Calculated properties

| compound | space group | method | result |
|---|---|---|---|
| monoclinic NaSmCoWO₆ | P2₁ | r2SCAN+U | separation of the two highest valence bands in the VBM spin channel 0.00 eV |
| monoclinic Ag₆TeSe₂ | C2/c | r2SCAN | DOS at the Fermi level 0.016 per eV per atom |